| Crystal | Space group | Functional | Result |
|---|---|---|---|
| ordered In₀.₂Al₀.₈Sb | Imm2 | MGGAC | photon energy at which the absorption coefficient reaches 10 μm⁻¹ 2.921 eV; power reflection coefficient at 589 nm 28.95 %; refractive index at a wavelength of 589 nm 3.329; k at 589 nm 0.003; refractive index at a wavelength of 193 nm 1.017; k at 193 nm 2.394 |
| LBO (lithium triborate) | - | DFT (r2SCAN) | max. EO coefficient r_ij 0.51 pm/V; (n³r)_max 2.15 pm/V; largest n³r divided by the dielectric constant along the field 0.41 pm/V |